Ba2NiO4 in I4/mmm
functional: DFT (r2SCAN)
least plasma energy over polarisations: 0.87 eV
ratio of the second-greatest to the greatest of the three principal plasma energies: 1
share of sunlight that a flat surface absorbs: 67 %
transmittance of daylight through a film 10 nm thick: 74 %
plasmonic quality −ε1/ε2 at 633 nm: 0.00
reflectance at 633 nm: 37 %

CsNdCuTe3 (cesium neodymium copper telluride) in Cmcm
functional: DFT (r2SCAN)
least plasma energy over polarisations: 0.88 eV
ratio of the second-greatest to the greatest of the three principal plasma energies: 0.68
share of sunlight that a flat surface absorbs: 72 %
plasmonic quality −ε1/ε2 at 1550 nm: 1.24
reflectance at 1550 nm: 62 %
contrast of the reflectance between polarisations at 1550 nm: 59 points

rock salt lutetium monotelluride
functional: DFT (r2SCAN)
least plasma energy over polarisations: 6.14 eV
ratio of the second-greatest to the greatest of the three principal plasma energies: 1
share of sunlight that a flat surface absorbs: 40 %
transmittance of daylight through a film 10 nm thick: 64 %
plasmonic quality −ε1/ε2 at 633 nm: 0.75
reflectance at 633 nm: 53 %

Mg-Cu-Sn compound MgCuSn in F-43m
functional: DFT (r2SCAN)
least plasma energy over polarisations: 7.16 eV
ratio of the second-greatest to the greatest of the three principal plasma energies: 1
share of sunlight that a flat surface absorbs: 31 %
transmittance of daylight through a film 10 nm thick: 72 %
plasmonic quality −ε1/ε2 at 633 nm: 1.50
reflectance at 633 nm: 60 %

Sc3CO2 in Immm
functional: DFT (r2SCAN)
least plasma energy over polarisations: 4.65 eV
ratio of the second-greatest to the greatest of the three principal plasma energies: 0.90
share of sunlight that a flat surface absorbs: 48 %
transmittance of daylight through a film 200 nm thick: 8 %
plasmonic quality −ε1/ε2 at 555 nm: 0.00
reflectance at 555 nm: 16 %

titanium(III) oxyfluoride (TiOF) in P4/mmm
functional: DFT (r2SCAN)
least plasma energy over polarisations: 1.67 eV
ratio of the second-greatest to the greatest of the three principal plasma energies: 1
share of sunlight that a flat surface absorbs: 31 %
plasmonic quality −ε1/ε2 at 555 nm: 1.91
reflectance at 555 nm: 48 %

Mo8O15N in P1, wavelength: 555, thickness: 200
functional: DFT-PBEsol
least plasma energy over polarisations: 2.13 eV
ratio of the second-greatest to the greatest of the three principal plasma energies: 0.86
reflectance at 555 nm: 21 %
plasmonic quality −ε1/ε2 at 555 nm: 0.00
lightness L*: 55
redness a*: 10

rock salt thorium mononitride in Fm-3m
functional: DFT (r2SCAN)
least plasma energy over polarisations: 6.67 eV
ratio of the second-greatest to the greatest of the three principal plasma energies: 1
share of sunlight that a flat surface absorbs: 35 %
transmittance of daylight through a film 10 nm thick: 68 %
plasmonic quality −ε1/ε2 at 532 nm: 1.08
reflectance at 532 nm: 55 %

Ba6SrBi3F8 (barium strontium bismuth fluoride) in P4mm
functional: r2SCAN+rVV10
least plasma energy over polarisations: 0.01 eV
ratio of the second-greatest to the greatest of the three principal plasma energies: 1
share of sunlight that a flat surface absorbs: 53 %
transmittance of daylight through a film 10 nm thick: 97 %
plasmonic quality −ε1/ε2 at 633 nm: 0.00
reflectance at 633 nm: 54 %

Ba-Ni-In compound Ba6NiIn2 in P2_1/c, wavelength: 633, thickness: 10
functional: DFT (r2SCAN)
least plasma energy over polarisations: 0.94 eV
ratio of the second-greatest to the greatest of the three principal plasma energies: 0.99
reflectance at 633 nm: 50 %
plasmonic quality −ε1/ε2 at 633 nm: 0.20
lightness L*: 76
redness a*: -3

MgTi3N4 (magnesium titanium nitride) in Pm-3m
functional: DFT (r2SCAN)
least plasma energy over polarisations: 5.62 eV
ratio of the second-greatest to the greatest of the three principal plasma energies: 1
share of sunlight that a flat surface absorbs: 48 %
transmittance of daylight through a film 10 nm thick: 70 %
plasmonic quality −ε1/ε2 at 633 nm: 0.00
reflectance at 633 nm: 10 %

Ta-W-Re compound Ta2WRe in Fm-3m, wavelength: 633, thickness: 10
functional: DFT (r2SCAN)
least plasma energy over polarisations: 6.96 eV
ratio of the second-greatest to the greatest of the three principal plasma energies: 1
reflectance at 633 nm: 54 %
plasmonic quality −ε1/ε2 at 633 nm: 0.08
lightness L*: 76
redness a*: 3